Sc3PtNi2 (P4/mmm, #123) by r2SCAN+rVV10 → unit cell volume (Z = 1) 96.87 Å³, volume per atom 16.15 Å³
Ba4MgCd (P4/mmm) by SevenNet-0 (machine-learned potential) → unit cell volume (6 atoms) 286.8 Å³
LiBrF4 (P4/nmm, #129) by r2SCAN meta-GGA → unit cell volume (Z = 2) 201.4 Å³
Co2In3 (P-3m1, #164) by PET-OMat-S (machine-learned potential) → unit cell volume (Z = 1) 89.71 Å³, volume per atom 17.94 Å³
Ti3Fe2Co (P4/mmm, #123) by r2SCAN meta-GGA → unit cell volume (6 atoms) 78.90 Å³, volume per atom 13.15 Å³
Ni4Si3Ge (Pm) by DFT (PBEsol) → unit cell volume (8 atoms) 97.33 Å³
AgAuV2O4 (Ama2) by PBE+U → unit cell volume (32 atoms) 416.0 Å³
Hf4AuGeC2 (P-6m2, #187) by optB86b-vdW → unit cell volume 128.3 Å³, number of atoms in the cell 8
InCrO3 (R3c) by r2SCAN+U+rVV10 → unit cell volume (hexagonal axes, 30 atoms) 327.6 Å³
PtCrO2 (C2/m, #12) by DFT (PBE) → unit cell volume (8 atoms) 90.29 Å³, volume per atom 11.29 Å³
W4Mo5 (I4/mmm, #139) by r2SCAN+SOC → unit cell volume (Z = 2) 283.7 Å³
CrVHfN3 (I4mm) by MACE-MPA-0 (machine-learned potential) → unit cell volume 121.3 Å³, number of atoms in the cell 12, volume per atom 10.11 Å³
GdBi15Te15Se16S (P1) by r2SCAN+rVV10 → unit cell volume (Z = 1) 1499 Å³
CeMg (Pm-3m, #221) by PET-OMat-S (machine-learned potential) → unit cell volume (2 atoms) 55.97 Å³
Mn3Al9Si (P63/mmc) by r2SCAN meta-GGA → unit cell volume (26 atoms) 371.0 Å³
ordered Zr0.5Ti0.5C (P-3m1, #164) by AM05 → unit cell volume 89.72 Å³, number of atoms in the cell 8
Mn3HgSTe3 (P3m1) by DFT (PBEsol) → unit cell volume 229.6 Å³, number of atoms in the cell 8
SrCaCu2As2 (P-3m1, #164) by PET-OMAD-S (machine-learned potential) → unit cell volume 122.8 Å³, number of formula units Z 1
TiTc2 (I4/mmm, #139) by r2SCAN meta-GGA → unit cell volume 87.72 Å³, number of formula units Z 2
AuSBr (P-1, #2) by optB88-vdW → unit cell volume 155.2 Å³, number of formula units Z 2, volume per atom 25.87 Å³
Mg4PtCuGe2 (P-6m2, #187) by PET-OMat-S (machine-learned potential) → unit cell volume 143.5 Å³, number of formula units Z 1, volume per atom 17.94 Å³
Na6MgS4 (P63mc, #186) by r2SCAN meta-GGA → unit cell volume (Z = 2) 486.4 Å³
W4Re (R-3m, #166) by DFT (PBEsol) → unit cell volume (hexagonal axes, 15 atoms) 232.5 Å³
AsNS2F6 (C2/m, #12) by vdW-DF3-opt1 → unit cell volume (Z = 2) 304.2 Å³
BaSr2Y4O9 (R3, #146) by DFT (PBEsol) → unit cell volume (hexagonal axes, Z = 3) 773.7 Å³
LiNb3 (Cmme, #67) by DFT (PBEsol) → unit cell volume 567.7 Å³, number of atoms in the cell 32
Sr4As (Pm-3m, #221) by DFT-LDA → unit cell volume (5 atoms) 217.3 Å³
dicalcium silicide (Fm-3m, #225) by r2SCAN meta-GGA → unit cell volume (Z = 4) 367.1 Å³
Li3Zn (P-6m2) by DFT (PBEsol) → unit cell volume 67.31 Å³, number of atoms in the cell 4, volume per atom 16.83 Å³
Cd6ZnS7 (I-4m2, #119) by Stillinger-Weber (force field) → unit cell volume (Z = 2) 672.7 Å³, volume per atom 24.02 Å³
UNi2B2C (I4/mmm, #139) by r2SCAN meta-GGA → unit cell volume 129.1 Å³, number of atoms in the cell 12
LiBiGe2O6 (C2/c, #15) by r2SCAN meta-GGA → unit cell volume (Z = 4) 548.8 Å³